DFT results

Within DFT-HSE06, RuAsTe (space group P21/c) is found to have a calculated band gap of 0.7 eV. Within DFT-r2SCAN, GaZn5Cu (space group C2/c) is found to have a bare Drude plasma energy of 6.44 eV, a minimum principal-axis bare plasma energy ħω_p,min of 5.32 eV, a lowest volume plasmon energy E_p of 12.61 eV, a LSPR quality factor −ε′/ε″ (λ = 633 nm) of 0.55, an α_s (opaque sample) of 23 % and a daylight transmittance of a 10 nm film of 10 %. a film of SrCl2(110) [Fm-3m] on BaSnO3(100) [Pm-3m], lattice match 3 was studied in r²SCAN+rVV10, where its work of separation per unit area equals 1.16 J/m2, its d_min (film–substrate) equals 2.47 Å and its interface dipole Δ equals 0.335 eV. Within r²SCAN+rVV10, Na2Li2TiSe4 (space group I-42m) is found to have a NN Ti–Se separation of 2.37 Å, a NN Li–Se separation of 2.60 Å and a NN Na–Se separation of 2.83 Å. Al2AgCuS3Te (space group P1) (P1 order with 50% unlike pairs) was studied in SCAN0 (remark: doubtful: it includes the strain energy of another functional's geometry), where its E_rel (reference: P1 ordering, 67% unlike pairs) equals 58.10 meV/atom. Na3YC3O9 (space group Ama2) (at 300 K) was studied in DFT-r2SCAN, where its wavenumber below which vibrational modes carry 50% of the heat current equals 51 cm-1. Ga2Pd2Sr3 (space group Pbcm) was studied in DFT-r2SCAN, where its EFG tensor eigenvalue V_zz for Pd equals 10.9 ×10²¹ V/m², its EFG asymmetry (Pd) equals 0.75, its absolute value of eQV_zz/h at the palladium nucleus equals 174 MHz and its frequency of the uppermost Pd NQR line equals 48.1 MHz. AmAlTeO6 (space group P-31c) was studied in r²SCAN shifted to the HSE06 gap, where its threshold energy for direct absorption of 1 per micrometer equals 3.36 eV, its calculated optical absorption onset relative to E_g equals 0.08 eV, its threshold energy for direct absorption of 10 per micrometer equals 3.42 eV, its direct contribution to the absorption coefficient at 589 nm equals 0.00 per μm and its ideal solar cell efficiency for a 0.5 μm thick absorber with direct absorption only equals 1.4 %. Within r²SCAN+SOC, Al2Ni8Mn (space group C2/m) is found to have a net spin magnetization of 0.65 T. Within r²SCAN+rVV10, K2PoCl8 (space group C2/m) is found to have an effective mass of electrons of 8.00 m_e. tin monotelluride (space group Cmcm) was studied in r²SCAN+rVV10, where its onset of interband transitions equals 0.73 eV, its LSPR quality factor −ε′/ε″ (λ = 633 nm) equals 0.21, its α_s (opaque sample) equals 38 %, its daylight transmittance of a 10 nm film equals 15 %, its width of the hyperbolic region equals 0.00 eV and its mean ε2 over 800–2500 nm (interband only, no Drude term) equals 23. Within DFT-r2SCAN, the XPS Cu 2p signal of Cu3La3Sb4 (space group I-43d) (reference: copper, in space group 225) is found to have a core-level binding energy referenced to the VBM of 933.23 eV, a BE shift of 0.53 eV, an initial-state BE shift of 0.18 eV and a final-state contribution to the core-level shift of 0.35 eV. YbNdSe3 (space group Cmcm) was studied in r²SCAN+rVV10, where its electron occupation of the 5d subshell per neodymium atom equals 1.8, its electron occupation of the 5d subshell per ytterbium atom equals 1.9, its electron occupation of the 4f subshell per ytterbium atom equals 13.4, its occupied Yb 4f band center relative to the Fermi level equals -1.41 eV, its electron occupation of the 4p subshell per selenium atom equals 4.6 and its occupied Se 4p band center relative to the Fermi level equals -1.99 eV. AuSc2Se (space group R-3m) was studied in DFT-r2SCAN, where its atomic volume equals 21 Å^3/atom. Within DFT-r2SCAN, Cs2TeO4 (space group I4/mmm) (on the lattice of Rb2TeO4) is found to have an average nearest-neighbor distance of 2.177 Å and an average distance from the Cs site to its 9 nearest neighbors of 2.966 Å. Within DFT-r2SCAN, TiAl3-type InPd3 (space group I4/mmm) (-1% biaxial strain in the (110) plane) (remark: without LO-TO splitting) is found to have a highest Γ-point phonon frequency of 203 cm-1. Holes in ZnInGaSe2S2 (space group P1) was studied in HSE06+SOC, where its 600 K Seebeck coefficient when doped to 1e+18 carriers per cubic centimeter equals 665 μV K⁻¹, its 600 K Seebeck coefficient when doped to 1e+19 carriers per cubic centimeter equals 468 μV K⁻¹, its 600 K Seebeck coefficient when doped to 1e+20 carriers per cubic centimeter equals 278 μV K⁻¹ and its 600 K Seebeck coefficient when doped to 1e+21 carriers per cubic centimeter equals 124 μV K⁻¹. Within DD-RSH-CAM, interstitial H in MgZnO2 (space group Pmc21) is found to have a charge-state transition level (+/-) referenced to the VBM of 5.15 eV and a charge-state transition level (+/-) under the CBM of 0.59 eV. Within r²SCAN+rVV10, C14H9Cu2N5S2 (space group P-1) is found to have an effective mass of electrons of 11.00 m_e. Within DFT-r2SCAN, Al2PtSr (001) (space group Cmcm) (Al termination above SrPt) is found to have an outward relaxation of surface Al atoms relative to the slab center of -0.21 Å. Within DFT-r2SCAN, Sn2Mg3Ba (space group C2/m) (remark: metallic, and in good metals electrons carry most of the heat) is found to have a bulk/shear modulus ratio of 1.55, a longitudinal sound velocity of 4.08 km s⁻¹, a v_t of 2.40 km s⁻¹, an average sound velocity of 2.66 km s⁻¹, a Debye temp. of 259 K and a minimal lattice thermal conductivity (k_min) of 0.53 W/mK. Within rev-vdW-DF2, SnGe6Se3Te4 (space group R3m) (remark: doubtful: the gap is so narrow that the bands may be inverted) is found to have a hole effective mass (harmonic mean over directions) of 0.666 m_e. Within DFT-HSE06, GaBa2SbO6 (space group Fm-3m) is found to have a high-frequency dielectric constant of 4.25, a refraction index of 2.06, an optical anisotropy Δn of 0.000, an electronic zero-frequency reflectivity R(0) of 0.120 and an α_el of 16.2 Å³ per formula unit. Within r²SCAN+U, Cu2BiNaF8 (space group I422) is found to have a calculated band gap of 3.2 eV. Within DFT-r2SCAN, MgSr6Ba2 (space group Immm) is found to have a ρ of 2.878 g/cm^3, an average nearest-neighbor distance of 3.987 Å, a cell length a of 5.003 Å, a cell length b of 13.69 Å, a c lattice constant of 13.90 Å and a mean Ba–neighbor distance (14 nearest neighbors) of 4.412 Å. Within DFT-r2SCAN, Sc3Mg2N4 (space group R-3m) is found to have an atomic volume of 13 Å^3/atom. Holes in TlNa3O2 (space group Pnma) was studied in r²SCAN+SOC, where its 900 K Seebeck coefficient when doped to 1e+18 carriers per cubic centimeter equals 773 μV K⁻¹, its 900 K Seebeck coefficient when doped to 1e+19 carriers per cubic centimeter equals 575 μV K⁻¹, its 900 K Seebeck coefficient when doped to 1e+20 carriers per cubic centimeter equals 376 μV K⁻¹ and its 900 K Seebeck coefficient when doped to 1e+21 carriers per cubic centimeter equals 177 μV K⁻¹. AlGaBa (space group P-6m2) was studied in DFT-r2SCAN, where its Ga local moment equals -0.07 μB and its Al local moment equals 0.07 μB. The 193Ir Mössbauer spectrum of Ga2In2IrSr (space group Pmma) was studied in DFT-r2SCAN, where its Ir isomer shift δ (vs. Ir metal) equals -0.18 mm/s. PtPd4Zr2 (space group C2/m) was studied in DFT-r2SCAN, where its C46 equals -0.5 GPa. AgPdMg4 (space group F-43m) was studied in DFT-r2SCAN, where its EFG tensor eigenvalue V_zz for Pd equals -4.80 ×10²¹ V/m², its EFG asymmetry (Pd) equals 0.00, its absolute value of eQV_zz/h at the palladium nucleus equals 76.7 MHz, its frequency of the uppermost Pd NQR line equals 23.0 MHz, its EFG tensor eigenvalue V_zz for Ag equals -5.11 ×10²¹ V/m² and its EFG asymmetry (Ag) equals 0.00. Within AM05, MgPtAu6 (space group I4/mmm) is found to have a density of electronic states g(E) within roughly 0.2 eV on either side of the Fermi level of 0.317 states/eV per atom.